1. Sc2HfPt3SnSb2 (space group P-4m2, No. 115): r²SCAN+rVV10 ρ_calc 10.62 g/cm3, decomposition energy ΔE_d (compound minus competing phases) 1 meV atom⁻¹, E_coh 5.95 eV per atom
2. NiSbO(PO4) (space group P212121, No. 19): r²SCAN+U+rVV10 ρ_calc 5.04 g/cm3, decomposition energy ΔE_d (compound minus competing phases) 88 meV atom⁻¹